DFT results

Formula & Symmetry & Functional & Result \\
\hline
ScMgAl4 & F-43m & DFT-r2SCAN & volume of the unit cell (Z = 4) 436.3 Å³; volume per atom 18.18 Å³ \\
CoFe2Mn2 & R3m, rhombohedral & DFT-r2SCAN & volume of the unit cell (hexagonal axes) 190.3 Å³; number of formula units Z 3; volume per atom 12.69 Å³ \\
NbN & Fm-3m, cubic & DFT-PBEsol & volume of the unit cell 84.13 Å³; number of atoms in the cell 8 \\
AuCa3 & Pnma, orthorhombic & DFT-r2SCAN & volume of the unit cell (Z = 4) 525.8 Å³ \\
Al2Rh3Fe & P4/mmm, tetragonal & optPBE-vdW & volume of the unit cell (Z = 1) 81.57 Å³ \\
Ti9C7 & P-31m, trigonal & DFT-r2SCAN & volume of the unit cell (Z = 1) 182.7 Å³ \\
NbZrSr2O6 & P4/mmm, tetragonal & DFT-PBE & volume of the unit cell (10 atoms) 139.7 Å³; volume per atom 13.97 Å³ \\
ThCr2Si2-type Rh2SrAs2 & - & DFT-r2SCAN & volume of the unit cell 199.5 Å³; number of formula units Z 2 \\
FeNb4Ta5 & P4/mmm, tetragonal & DFT-r2SCAN & volume of the unit cell 173.3 Å³; number of atoms in the cell 10 \\
Mo2WNb2 & I4/mmm, tetragonal & MACE-MPA-0 (machine-learned potential) & volume of the unit cell 167.1 Å³; number of atoms in the cell 10 \\
TiGe & Pnma, orthorhombic & DFT-HSE06 & volume of the unit cell (Z = 4) 126.0 Å³ \\
CaSr2BaTe4 & Cmmm, orthorhombic & DFT-PBEsol & volume of the unit cell 580.1 Å³; number of formula units Z 2 \\